[DFT-PBEsol] NaLi2Rh3O6 (space group C2/m): average distance d_avg from Na to the 6 nearest atoms = 2.269 Å, average distance d_avg from Li to the 6 nearest atoms = 2.230 Å